Simulation summary

[r2SCAN+U] Sm2Mo2O7 in I41/a, no. 88: electron density of states mass = 1.1 m_e, effective density of conduction states at 300 K = 2.8e+19 per cm³, distance to the next conduction band of its spin = 0.43 eV, distance to the conduction bottom of the other spin = 1.31 eV, hole mass = 1.9 m_e, hole density of states mass = 3.7 m_e
[r2SCAN+U] perovskite sodium uranate(V), (001) surface, top layer 2 O, then O: filled surface states above valence top = 0.35 eV, tensile surface stress averaged over directions = 0.3 N/m
[EAM (force field)] Co4Pd3Ni3 in P3m1, no. 156, -2% uniaxial strain parallel to [11-20]: energy relative to the unstrained cell = 2.716 meV/atom, uniaxial stress, positive in tension = -3.664 GPa
[r2SCAN+SOC] Ba2P2TeO9 in P-1, no. 2, electrons in the conduction band: Seebeck coefficient at 900 K (doping 1e+18 per cm³) = -689 μV/K, Seebeck coefficient at 900 K (doping 1e+19 per cm³) = -491 μV/K, Seebeck coefficient at 900 K (doping 1e+20 per cm³) = -292 μV/K, Seebeck coefficient at 900 K (doping 1e+21 per cm³) = -86 μV/K
[r2SCAN] B2CS in I-42d, no. 122: powder d = 5.48 pm/V, largest d with pump and harmonic polarised alike = 7.48 pm/V, Miller ratio = 0.021 pm/V
[r2SCAN] TiTa2Ru3 in P4/mmm, no. 123: lattice constant a = 3.067 Å, lattice constant c = 9.735 Å, density = 12.93 g/cm³, mean distance to the nearest neighbour = 2.694 Å
[r2SCAN+rVV10] Rb2MnNp3S8 in R3m, no. 160: computed least direct gap = 0.91 eV, computed band gap with spin-orbit coupling = 0.86 eV
[r2SCAN] BaSr5Pt3 in P2/m, no. 10: electrons per atom (filled shells, Ba 5p) = 6.0, band centre from the Fermi level (filled shells, Ba 5p) = -13.90 eV, electrons per atom (filled shells, Pt 5d) = 9.6, band centre from the Fermi level (filled shells, Pt 5d) = -2.73 eV
[r2SCAN+rVV10] GaAlSbAs in R3m, at 300 K: frequency below which heat is carried in 100 nm grains (50%) = 71 cm-1, frequency below which heat is carried in 100 nm grains (90%) = 124 cm-1
[PBEsol] Sc5In4Ga in P4/mmm, no. 123, (101) surface, film thickness 9.4 Å: surface energy = 1.5 J/m²
[r2SCAN+rVV10] La2SnTe4 in C2/m: mean Bader charge (La) = 1.73 e, mean Bader charge (Sn) = 0.76 e, mean Bader charge (Te) = -1.06 e
[PBEsol+DMFT] Zn2V2Se3S3 in Pm, no. 6: largest lasting moment of a d shell in the paramagnet = 1.390 μB, largest instantaneous moment of a d shell = 2.112 μB, mass enhancement of the quasiparticles = 2.413
[r2SCAN+SOC] RbBiSiS4 in P21/c, no. 14, p-type carriers: highest power factor over relaxation time (300 K) = 11 ×10¹⁰ W/(m K² s), highest power factor over relaxation time (600 K) = 17 ×10¹⁰ W/(m K² s), highest power factor over relaxation time (900 K) = 22 ×10¹⁰ W/(m K² s)
[r2SCAN] Y2Ag2Se3S in Cm, no. 8 (remark: signs depend on the cell's orientation): piezoelectric strain coefficient (d31) = 4.4 pC/N, piezoelectric strain coefficient (d32) = -4.7 pC/N, piezoelectric strain coefficient (d33) = -0.2 pC/N, piezoelectric strain coefficient (d35) = -0.5 pC/N
[r2SCAN] Y3RuGa in Fmmm, no. 69: elastic constant (C11) = 171 GPa, elastic constant (C12) = 34.4 GPa, elastic constant (C13) = 32.8 GPa, elastic constant (C22) = 97.6 GPa, elastic constant (C23) = 41.2 GPa, elastic constant (C33) = 129 GPa
[r2SCAN+rVV10 with HSE06 band edges] SiAsTe3 in R-3, Br on Te's site (remark: further charges may be stable): transition level above valence band (+1/-3) = 0.53 eV, transition level below conduction band (+1/-3) = 0.50 eV
[r2SCAN] La2CoPtGe4 in Amm2: electrons per atom (filled shells, Pt 5d) = 8.9, band centre from the Fermi level (filled shells, Pt 5d) = -4.10 eV, electrons per atom (filled shells, Ge 4s) = 1.4, band centre from the Fermi level (filled shells, Ge 4s) = -8.85 eV, electrons per atom (filled shells, Ge 4p) = 2.8, band centre from the Fermi level (filled shells, Ge 4p) = -3.18 eV
[r2SCAN] LaCoIn in C2/m, no. 12: energy of formation = -0.3 eV per atom
[r2SCAN+rVV10 shifted to the HSE06 gap] WMoS4 in Cmm2, no. 35: refractive index at 589 nm (along a) = 4.49, refractive index at 589 nm (along b) = 3.00, refractive index at 589 nm (along c) = 4.44
[HSE06] SrAgCu2Sb2 in P-3m1, Hf substituting for Sr, 1 in 4 (remark: doubtful: this method may have relaxed the cell to another structure than the given one): substitution energy = 1.3 eV
[r2SCAN+rVV10 and r2SCAN] GaAl2Sb3 in Cc, no. 9 (remark: signs depend on the cell's orientation): piezoelectric strain coefficient (d11) = 1.2 pC/N, piezoelectric strain coefficient (d12) = -1.2 pC/N, piezoelectric strain coefficient (d13) = 0.0 pC/N, piezoelectric strain coefficient (d15) = 1.8 pC/N, piezoelectric strain coefficient (d24) = 1.6 pC/N, piezoelectric strain coefficient (d26) = -2.5 pC/N
[HSE06] KLiS in P4/nmm, no. 129: computed least direct gap = 4.19 eV
[r2SCAN] Cu2Al2Se3S in C2, no. 5: computed least direct gap = 1.67 eV
[r2SCAN] CuSnO(AsO4) in C2/c: energy of formation = -1.3 eV per atom
[r2SCAN+rVV10] praseodymium oxybromide (PrOBr) in P4/nmm, no. 129, at a temperature of 300 K: median speed (heat carriers along the worst direction) = 1.2 km/s, median lifetime (heat carriers along the worst direction) = 8.0 ps
[HSE06] HfGeTe in P4/nmm, no. 129, (100) surface, film thickness 3.8 Å (remark: doubtful: it includes the strain energy of another functional's geometry): surface energy = 0.8 J/m²
[r2SCAN] Ca5Pd4In in P4/mmm, no. 123: interband ε2 (3 eV) = 4.5, interband ε2 (5 eV) = 3.9
[r2SCAN] Pd3PtAl4 in R3: interband ε2 (0.5 eV) = 15, interband ε2 (0.75 eV) = 28, interband ε2 (1 eV) = 39, interband ε2 (1.25 eV) = 37, interband ε2 (1.5 eV) = 30, interband ε2 (2 eV) = 15
[r2SCAN] dimolybdenum carbide (Mo2C) in Pnnm, no. 58: interband ε2 (0.5 eV) = 67, interband ε2 (0.75 eV) = 40, interband ε2 (1 eV) = 36, interband ε2 (1.25 eV) = 41, interband ε2 (1.5 eV) = 29, interband ε2 (2 eV) = 22
[HSE06+SOC] lanthanum fluorosulfide (LaSF) in P4/nmm, no. 129, p-type carriers: highest power factor over relaxation time (with a coefficient of at least 100 microvolt per K, 300 K) = 11 ×10¹⁰ W/(m K² s)
[r2SCAN] Ta5Mo4Rh in P4/mmm, no. 123: resistivity times mean free path along worst axis = 18.1 ×10⁻¹⁶ Ω m²
[r2SCAN] Cr4SiS8 in F-43m: largest atomic moment = 2.72 μB, magnetisation = 0.00 T, lead of parallel spins over the best other order = -14 meV per magnetic atom